{"formula": "PdCo2PtSn2", "sg": "No. 156", "case": "on the lattice of PdCo2PtGe2", "xc": "PBEsol+DMFT", "Sommerfeld parameter γ [mJ/(mol K²)]": 13.332}
{"formula": "MoPt2", "sg": "No. 71", "case": "+1% biaxial strain in the (010) plane", "xc": "PBEsol+DMFT", "Sommerfeld parameter γ [mJ/(mol K²)]": 4.905}
{"formula": "TiAsTe", "sg": "C2/m", "xc": "PBEsol+DMFT", "Sommerfeld parameter γ [mJ/(mol K²)]": 0.936}
{"formula": "FePtTe4", "sg": "No. 10", "xc": "PBEsol+DMFT", "Sommerfeld parameter γ [mJ/(mol K²)]": 20.706}
{"formula": "V2SSe2Te", "sg": "P3m1", "xc": "PBEsol+DMFT", "Sommerfeld parameter γ [mJ/(mol K²)]": 34.392}
{"formula": "TiTaFeRh", "sg": "No. 216", "xc": "PBEsol+DMFT", "Sommerfeld parameter γ [mJ/(mol K²)]": 24.112}
{"formula": "211 MAX phase vanadium aluminum carbide (V2AlC)", "measured": "Sommerfeld coefficient 9.08 mJ/(mol K²) (MAX phase, low-temperature heat capacity)", "xc": "PBEsol+DMFT", "Sommerfeld parameter γ [mJ/(mol K²)]": 7.212}
{"formula": "VPd2Pt", "sg": "No. 123", "case": "-0.8% biaxial strain in the (100) plane", "xc": "PBEsol+DMFT", "Sommerfeld parameter γ [mJ/(mol K²)]": 49.56}